Compound & Space group & Functional & Average nearest-neighbor distance at the 12-coordinate Nb site [angstrom] \\
\hline
ordered Nb0.5Ta0.5Al3 & C2/m & r²SCAN & 2.818 \\